BiZn2Y5 (space group I4/mcm, tetragonal) by DFT (LDA) => density of states within about 0.4 eV of the Fermi level 1.002 states/eV per atom